Simulation summary

crystal & space group & method & result \\
\hline
Ba2FeGe2O7 & P-421m & r2SCAN+U & m$_n$* parallel to the (001) plane 0.45 m0; effective mass of electrons along the crystallographic c axis 0.47 m0 \\
LaY$_3$Al$_4$O$_{12}$ & R32 & DFT-r2SCAN & m$_n$* parallel to the (001) plane 2.2 m0; effective mass of electrons along the crystallographic c axis 1.6 m0 \\
RbLu(SeO$_4$)$_2$ & C2/m & DFT-r2SCAN & electron effective mass along [010] 0.51 m0; electron effective mass along a direction 7° from [100] 0.62 m0; electron effective mass m$_e$* at 7° from the (001) normal 0.74 m0 \\
C$_3$H$_{16}$N$_6$O$_2$S$_3$ & C2/c & r2SCAN+rVV10 & effective mass of electrons normal to the (100) plane 2.3 m0; electron effective mass along [010] 2.9 m0; effective mass of electrons along the crystallographic c axis 14 m0 \\
PdF4 & Fdd2 & DFT-r2SCAN & electron effective mass along [010] 5.9 m0; effective mass of electrons along the crystallographic c axis 7.3 m0; electron effective mass along [100] 8.7 m0 \\
LiAuGa$_2$Te$_4$ & I$\bar{4}$ & r2SCAN+rVV10 & m$_n$* parallel to the (001) plane 0.12 m0; effective mass of electrons along the crystallographic c axis 0.14 m0 \\
NH$_4$TiOF$_3$ & Pma2 & r2SCAN+rVV10 & effective mass of electrons along the crystallographic c axis 1.3 m0; electron effective mass along [100] 1.4 m0 \\
Ca$_2$InIrO$_6$ & P2$_1$/c & DFT-r2SCAN & effective mass of electrons along the crystallographic c axis 4.1 m0; electron effective mass along [010] 5.7 m0; effective mass of electrons normal to the (100) plane 9.7 m0 \\
Eu$_7$Cl$_2$F$_{12}$ & P$\bar{6}$ & DFT-r2SCAN & m$_n$* parallel to the (001) plane 0.67 m0; effective mass of electrons along the crystallographic c axis 0.52 m0 \\
Rb$_3$Tl$_3$CoF$_8$ & R$\bar{3}$m & r2SCAN+U & m$_n$* parallel to the (001) plane 1.5 m0; effective mass of electrons along the crystallographic c axis 9.6 m0 \\
RbCuAu$_2$S$_2$ & C2/m & r2SCAN+rVV10 & electron effective mass along [010] 0.23 m0; electron mass 10° off the [101] direction 0.44 m0; electron mass 20° off the [10$\bar{1}$] direction 1.1 m0 \\
monoclinic La6RhCl11 & C2/m & r2SCAN+rVV10 & effective electron mass at 6° to the c direction 2.7 m0; effective mass of conduction electrons along a direction inclined 6° to the reciprocal lattice vector a* 9.4 m0; electron effective mass along [010] 31 m0 \\
triclinic C7H16AgN3O4 & No. 2 & r2SCAN+rVV10 & conduction-band effective mass at 4° to the b direction 24 m0 \\
PoS (polonium(II) sulfide) & P1 & r2SCAN+rVV10 & electron effective mass along a direction 12° from [100] 0.31 m0; conduction-band effective mass 9° off the ac-plane normal 0.51 m0; effective electron mass at 11° to the c direction 1.1 m0 \\
Pb$_3$WO$_6$ & P2$_1$/c & r2SCAN+rVV10 & effective electron mass along c* 1.3 m0; electron effective mass along [010] 1.9 m0; electron effective mass along [100] 2.2 m0 \\
Mn$_2$SnCl$_6$ & P$\bar{3}$1m & r2SCAN+U+rVV10 & m$_n$* parallel to the (001) plane 1.7 m0; effective mass of electrons along the crystallographic c axis 1.1 m0 \\
N$_3$H (azoimide) & Cc & r2SCAN+rVV10 & electron effective mass along [010] 3.2 m0; electron effective mass along [100] 3.3 m0 \\
AuO(OH) & P$\bar{1}$ & DFT-r2SCAN & electron mass 9° off the [111] direction 0.66 m0; electron mass 11° off the [01$\bar{1}$] direction 1.3 m0; electron effective mass along a direction 15° from [100] 2.2 m0 \\
Zr$_2$ON$_2$ & P1 & DFT-r2SCAN & electron mass 4° off the [101] direction 0.63 m0; conduction-band effective mass 21° off the ac-plane normal 0.79 m0; electron mass 16° off the [11$\bar{1}$] direction 0.82 m0 \\
K2ReCl6 & P4/mnc & r2SCAN+rVV10 & m$_n$* parallel to the (001) plane 1.3 m0 \\
Mg$_2$Mn$_3$O$_8$ & R$\bar{3}$m & r2SCAN+U & m$_n$* parallel to the (001) plane 1.0 m0; effective mass of electrons along the crystallographic c axis 1.4 m0 \\
Cs$_2$PbNp$_2$Se$_6$ & C2/m & r2SCAN+rVV10 & electron effective mass along [100] 16 m0; electron effective mass along [010] 30 m0 \\
Li$_2$SrThSe$_4$ & P2/m & r2SCAN+rVV10 & electron mass 2° off the [101] direction 0.50 m0; electron effective mass along [010] 0.54 m0; electron mass 2° off the [10$\bar{1}$] direction 2.6 m0 \\
Cm$_2$ReO$_5$ & I4/m & DFT-r2SCAN & m$_n$* parallel to the (001) plane 2.0 m0; effective mass of electrons along the crystallographic c axis 3.1 m0 \\
C$_{10}$H$_{10}$ClNO$_3$ & P$\bar{1}$ & r2SCAN+rVV10 & electron effective mass along a direction 3° from [100] 2.6 m0; electron mass 3° off the [01$\bar{1}$] direction 17 m0 \\
K$_3$LaTe$_2$O$_9$ & P6$_3$/mmc & DFT-r2SCAN & m$_n$* parallel to the (001) plane 0.70 m0; effective mass of electrons along the crystallographic c axis 0.56 m0 \\
NaOsO$_4$ & I4$_1$/a & DFT-r2SCAN & m$_n$* parallel to the (001) plane 3.2 m0; effective mass of electrons along the crystallographic c axis 6.8 m0 \\
Na2NpSnO6 & P21/c & DFT-r2SCAN & electron effective mass along [010] 1.4 m0; electron effective mass along [100] 2.1 m0; effective electron mass along c* 5.2 m0 \\
C$_8$H$_7$NS & P2$_1$ & r2SCAN+rVV10 & effective mass of electrons in the [101] direction 1.9 m0; electron effective mass along [010] 2.0 m0; electron mass 19° off the [10$\bar{1}$] direction 5.7 m0 \\
C$_{15}$H$_{16}$O$_4$S & P$\bar{1}$ & r2SCAN+rVV10 & conduction-band effective mass at 23° to the b direction 8.4 m0; electron mass 7° off the [11$\bar{1}$] direction 13 m0 \\
Ba$_7$Zr(BO$_3$)$_6$ & R$\bar{3}$ & DFT-r2SCAN & m$_n$* parallel to the (001) plane 4.7 m0; effective mass of electrons along the crystallographic c axis 4.1 m0 \\
SrP5 & P21 & DFT-r2SCAN & electron effective mass along [010] 0.37 m0; effective mass of conduction electrons along a direction inclined 8° to the reciprocal lattice vector a* 0.77 m0; effective electron mass at 8° to the c direction 1.1 m0 \\